At the r2SCAN level, WFe2 (#227) shows a ΔHf of 0.1 eV per atom. According to r²SCAN+rVV10, C15H12O5 (#2) has a mean Bader basin volume V_Bader of C of 9.2 Å^3, a mean Bader basin volume V_Bader of H of 6.1 Å^3 and a mean Bader basin volume V_Bader of O of 14.7 Å^3. At the r2SCAN level, K5ReO6 (C2/m) shows a volume per atom of 17 Å^3/atom. At the r2SCAN level, Ca3Al2O6 (#148) shows an elastic shear modulus of 55 GPa and a modulus of elasticity in tension of 143 GPa. When Ca3Al2O6 (Pa-3) is measured, the Young's modulus is 145 GPa. According to r²SCAN+rVV10 with HSE06 band edges, F-43m CdS(110) deposited on R-3m NaYS2(10-14) has a ΔEv (CdS relative to NaYS2) of 0.40 eV and a ΔEc (CdS relative to NaYS2) of -0.67 eV. At the r²SCAN+rVV10 with HSE06 band edges level, a v_Sb center in Ba3Sb2S7 (#15) (at (0.23, 0.03, 0.99), Wyckoff 8f, defect E_form minimized over allowed chemical potentials) (remark: further charges may be stable) shows a formation energy (EF = Eg/2) of 1.37 eV. According to r²SCAN+rVV10 with HSE06 band edges, a v_Te center in trigonal Te (remark: further charges may be stable) has a (0/-2) thermodynamic transition level above the valence band edge of 0.18 eV and a (0/-2) thermodynamic transition level below the conduction band edge of 0.43 eV. According to r²SCAN+rVV10, BaAg2SnSe2S2 (#5) has an electron density-of-states effective mass of 0.30 m_e, an electron effective density of states (Nc) at 300 K of 4.1e+18 per cm³, an energy of the next conduction band above the lowest one of 1.44 eV, an effective hole mass of 0.42 m_e, a DOS effective mass m*_DOS (holes) of 0.44 m_e and an effective density of states for holes at T = 300 K of 7.3e+18 per cm³. According to PET-OMat-S (machine-learned potential), Al5N2As3 (#119) (in the Ga5N2As3 lattice) (remark: without LO-TO splitting) has an ω_max(Γ) of 502 cm^-1. According to vdW-DF2, La3AuIn2 (P4/mmm) has a calculated VBM–CBM gap of 0.0 eV. At the r2SCAN level, BaLu2Si3O10 (#11) shows a second-order elastic constant C46 of 21.1 GPa. According to r2SCAN, Pb6TeO6F6 (R-3) has a ΔHf of -1.8 eV per atom. At the the study of a defect (r²SCAN, against HSE06's band edges, with one trapped carrier's self-interaction removed) level, Zn on Ga's site in wurtzite GaN (P63mc) shows a defect formation energy at mid-gap under the most favorable growth conditions of 1.53 eV. At the r2SCAN level, Sr2AgIn3 (#8) shows a Fermi-level density of states of 0.50 per eV per atom. According to r2SCAN, Pd3Bi2Sb2 (C2/m) has an imaginary part of the dielectric constant due to interband transitions at 3 eV of 11 and an imaginary part of the dielectric constant due to interband transitions at 5 eV of 7.9. According to r²SCAN+U, a La7Mo7O30(10-10) slab (#148) (terminated by 2 O (out of 5 O) over 2 O (out of 3 O), La (out of LaO), LaO, Mo, Mo (out of MoO), O, O (out of MoO), O (out of LaO), O, O (out of 3 O), 2 O, 3 O (out of 5 O) and LaMo) has a calculated E_gap at the surface of 1.07 eV. According to r2SCAN, Sr4Cu2O7 (P21/c) has a slope of Eg versus pressure of 0.9 meV/GPa, a calculated slope of Eg versus the natural logarithm of volume of -0.10 eV and a bulk modulus of 105 GPa. According to r2SCAN, Ba6SnGe2 (Immm) has a shortest Ge–Ge distance of 2.66 Å, a minimum barium–germanium bond distance d_min of 3.30 Å and a minimum barium–tin bond distance d_min of 3.59 Å. At the r2SCAN level, UOs2Si2 (#139) shows a Re(ε) at 633 nm of 5.6 and an Im(ε) at 633 nm of 18. At the r2SCAN level, ZrRh3B (Pm-3m) shows a L* (CIELAB colour) of 74, a colour parameter a* of 4, a CIELAB b* (+ yellow, − blue) of -14 and a colour coordinate C* (CIELAB) of 15. At the r2SCAN level, Ca3Zn2P4 (C2/m) shows an E_form of the lowest-energy stoichiometric antisite pair of 2.59 eV. According to SCAN, Ga2In2B2AsSb5 (Pmm2) (at 1.5 GPa) has a density of states within about 0.4 eV of the Fermi energy of 0.047 states/eV per atom. At the r²SCAN+rVV10 level, C12H8IN3 (#2) shows an average C Bader charge of -0.07 e, an average H Bader charge of 0.08 e, an average N Bader charge of -0.25 e and an average I Bader charge of 0.87 e. At the LAK level, NbMnRuIr (#216) ((111) biaxial strain, ε = +1%) shows a magnetization M of 1.2 Bohr magnetons per atom. At the r2SCAN level, La3Cu3Au2 (#63) shows a Re(ε) at 633 nm of -8.2 and an Im(ε) at 633 nm of 10. At the r2SCAN level, Ti3Ta2Co2 (#12) shows a TC of 92 K, a MFA critical temperature Tc of 137 K, a θCW of 137 K and a magnon bandwidth of 204 meV. At the r2SCAN level, Hf6FeZn2 (P-62m) shows a largest sphere-integrated spin magnetic moment of 1.42 μB. According to r2SCAN, YTi2Al5 (#139) has a ΔHf of -0.4 eV per atom. At the r2SCAN level, ZrPt2Cu (I4/mmm) (on the lattice of TiPt2Cu) shows a resistivity ρ at 300 K of 7 μΩ-cm. According to r2SCAN, La2NiGa (#11) has a La 5d electron count per atom (filled states) of 2.2, a lanthanum 5d band centre (filled states only, Fermi level at zero) of -1.67 eV, a La 4f electron count per atom (filled states) of 0.2, a lanthanum 4f band centre (filled states only, Fermi level at zero) of -1.30 eV, a Ni 3d electron count per atom (filled states) of 8.8 and a nickel 3d band centre (filled states only, Fermi level at zero) of -1.97 eV. At the HSE06 level, an orthorhombic BaF2(011) slab (terminated by F over F and Ba, from the bulk band edges) shows a valence band maximum below the vacuum level of 8.9 eV. At the HSE06 level, the Sr_Hf–La_Hf center in ordered Hf0.5Zr0.5O2 (#7) (ordered alloy) (remark: the host may rearrange around La_Hf–Sr_Hf(+1); the host may rearrange around Sr_Hf(+1)) shows an Eb for La_Hf^× + Sr_Hf^• → (La_Hf–Sr_Hf)^• (energy released on pairing) of 0.18 eV.